Calculated properties

| compound | symmetry | theory | result |
|---|---|---|---|
| Y3VO6 | R-3 | HSE | unit cell volume (hexagonal axes, Z = 6) 810.0 Å³ |
| HfNbC2 | R-3m | r²SCAN | volume of the conventional unit cell (hexagonal axes) 141.8 Å³; number of atoms in the cell 12 |
| Y2CBi | P6_3/mmc | r²SCAN | conventional cell volume (Z = 2) 182.3 Å³ |
| PtAg2 | C2/m | r²SCAN+rVV10 | cell volume V (Z = 6) 292.0 Å³ |
| Zr2TaNb2Fe | C2/m | MACE-MPA-0 (machine-learned potential) | unit cell volume (12 atoms) 223.9 Å³ |
| Fe2F5 | P-1 | r²SCAN+U | unit cell volume 184.9 Å³; number of atoms in the cell 14 |
| Zn3In2S6 | P3m1 | r²SCAN+rVV10 | cell volume V 234.2 Å³; number of atoms in the cell 11 |
| orthorhombic perovskite scandium aluminate | - | HSEsol | cell volume V (Z = 4) 181.4 Å³ |
| HfTiNbGe | P4mm | GGA-PBEsol | unit cell volume (4 atoms) 68.79 Å³ |
| LuPd2Si | Pnma | r²SCAN | cell volume V 270.1 Å³; number of formula units Z 4 |
| Sr2Rh2As2N | C2/m | r²SCAN | unit cell volume 278.7 Å³; number of atoms in the cell 14; volume per atom 19.91 Å³ |
| GaB5N3Sb3 | Cm | r²SCAN | unit-cell volume (24 atoms) 376.3 Å³ |
| La2ScAlO6 | I4/m | GGA-PBEsol | unit cell volume (Z = 2) 237.0 Å³ |
| silver perrhenate | I4_1/a | GGA-PBE | cell volume V 361.4 Å³; number of formula units Z 4 |
| LiMgF3 | Pnma | r²SCAN | unit cell volume 196.2 Å³; number of atoms in the cell 20 |
| SrCdOTe | Cmcm | GGA-PBE | cell volume 402.7 Å³; number of formula units Z 4 |